Simulation summary

- Ta5Cu in Cmmm: HISS unit cell volume 205.5 Å³, number of atoms in the cell 12
- TlAgCdSe2 in P63mc: r2SCAN+rVV10 unit cell volume (Z = 2) 266.5 Å³